O17 Ti9 in P-1, neutral oxygen vacancy ($\mathrm{V_{O}}$), site 2i at 0.13 0.29 0.04, O-rich
functional: r²SCAN+U
net moment change: 0.0 μB